Calculated properties

At the r²SCAN level, P₄Ru₆Sc (space group P-6m2) shows a rms displacement along one axis at 298 K (Sc) of 0.089 Å, a rms displacement along one axis at 298 K (Ru) of 0.061 Å and a rms displacement along one axis at 298 K (P) of 0.062 Å.